r2SCAN+U gives Co5RhO8 (R-3m) a Co 3d orbital occupancy per atom of 7.2, a Co 3d-band center vs. VBM (occupied states) of -2.97 eV, a Rh 4d orbital occupancy per atom of 7.3, a Rh 4d-band center vs. VBM (occupied states) of -2.02 eV, an O 2p orbital occupancy per atom of 5.0 and an O 2p-band center vs. VBM (occupied states) of -4.45 eV.
r2SCAN+rVV10 predicts that RbInHfCl6 (P-31c) has a Cl 3p orbital occupancy per atom of 5.5 and a Cl 3p-band center vs. VBM (occupied states) of -2.56 eV.
r2SCAN+rVV10 gives SiNF (Pmn2₁, #31) a Si 3p orbital occupancy per atom of 1.0, a Si 3p-band center vs. VBM (occupied states) of -5.15 eV, a N 2p orbital occupancy per atom of 4.6, a N 2p-band center vs. VBM (occupied states) of -3.64 eV, a F 2p orbital occupancy per atom of 5.6 and a F 2p-band center vs. VBM (occupied states) of -4.49 eV.
r2SCAN+rVV10 predicts that C₂₈H₂₈CoN₂O₆ (P1̄, #2) has a C 2p orbital occupancy per atom of 2.6, a C 2p-band center vs. VBM (occupied states) of -6.25 eV, an O 2p orbital occupancy per atom of 4.7 and an O 2p-band center vs. VBM (occupied states) of -5.14 eV.
r2SCAN gives ZnC₂O₄ (P2₁/c, #14) a Zn 3d orbital occupancy per atom of 10, a Zn 3d-band center vs. VBM (occupied states) of -4.33 eV, a C 2p orbital occupancy per atom of 1.8, a C 2p-band center vs. VBM (occupied states) of -6.81 eV, an O 2p orbital occupancy per atom of 4.8 and an O 2p-band center vs. VBM (occupied states) of -3.90 eV.
r2SCAN predicts that Sn₂(PO₄)₂(SO₄) (Cc, #9) has a Sn 5s orbital occupancy per atom of 0.6, a Sn 5s-band center vs. VBM (occupied states) of -8.73 eV, a Sn 5p orbital occupancy per atom of 0.9, a Sn 5p-band center vs. VBM (occupied states) of -6.14 eV, a P 3p orbital occupancy per atom of 1.0 and a P 3p-band center vs. VBM (occupied states) of -4.94 eV.
r2SCAN predicts that SrFePu₂N₄ (Cmcm, #63) has a Fe 3d orbital occupancy per atom of 6.2, an occupied Fe 3d band center relative to the Fermi level of -3.56 eV, a Pu 6d orbital occupancy per atom of 1.8, an occupied Pu 6d band center relative to the Fermi level of -3.38 eV, a Pu 5f orbital occupancy per atom of 5.0 and an occupied Pu 5f band center relative to the Fermi level of -1.50 eV.
r2SCAN predicts that CaAgZnIn (F4̄3m, #216) has an In 5p orbital occupancy per atom of 3.4 and an occupied In 5p band center relative to the Fermi level of -2.32 eV.
r2SCAN predicts that CuAuNb₂S₄ (P3̄m1, #164) has a Cu 3d orbital occupancy per atom of 9.7, a Cu 3d-band center vs. VBM (occupied states) of -2.72 eV, an Au 5d orbital occupancy per atom of 9.6, an Au 5d-band center vs. VBM (occupied states) of -4.04 eV, a Nb 4d orbital occupancy per atom of 4.2 and a Nb 4d-band center vs. VBM (occupied states) of -3.20 eV.
r2SCAN+U gives Na2CeCo3F12 (R-3m) a F 2p orbital occupancy per atom of 5.6 and a F 2p-band center vs. VBM (occupied states) of -3.49 eV.
r2SCAN predicts that LaAgAl4 (C2/m) has an Al 3p orbital occupancy per atom of 2.2 and an occupied Al 3p band center relative to the Fermi level of -3.42 eV.
r2SCAN gives K2BaS12O12 (P2/c) a K 3p orbital occupancy per atom of 6.0, a K 3p-band center vs. VBM (occupied states) of -11.96 eV, a Ba 5p orbital occupancy per atom of 6.0, a Ba 5p-band center vs. VBM (occupied states) of -10.82 eV, a S 3p orbital occupancy per atom of 3.1 and a S 3p-band center vs. VBM (occupied states) of -3.33 eV.